Within r2SCAN+rVV10, CsMnCl3 [P63/mmc] is found to have a calculated density of 3.56 g/cc, a signed distance to the hull of all other phases (positive above) of -21 meV atom⁻¹ and an E_coh per atom of 3.66 eV atom⁻¹. Measurements on CsMnCl3 (CsMnCl3 I (rhombohedral, 9-layer), R-3m) find a density of 3.48 g/cm³ (immersion).